Simulation summary

tetragonal ordered ZnGe₀.₅Si₀.₅N₂ (I4̄), nickel substituting for zinc, 2c (0, 0.5, 0.25)
functional: r2SCAN with HSE06 band edges
unpaired-spin count for q = +1: 3
unpaired-spin count for q = 0: 2
unpaired-spin count for q = -1: 1